Computed values

At the r2SCAN+rVV10 with HSE06 band edges level, the CaS(100)/ZnIn2Se4(001) interface, lattice match 2 shows a valence band offset of CaS with respect to ZnIn2Se4 of -0.848 eV and a conduction band offset of CaS with respect to ZnIn2Se4 of 0.731 eV. According to r2SCAN+rVV10 with HSE06 band edges, R-3c Ga2O3(0001) on P63/mmc WSe2(0001) has a valence band offset of Ga2O3 with respect to WSe2 of -2.19 eV and a conduction band offset of Ga2O3 with respect to WSe2 of 1.03 eV. At the r2SCAN+rVV10 with HSE06 band edges level, the Ba3P2O8(0001)/tetragonal BaTiO3(100) interface shows a valence band offset of Ba3P2O8 with respect to BaTiO3 of -0.759 eV and a conduction band offset of Ba3P2O8 with respect to BaTiO3 of 3.01 eV.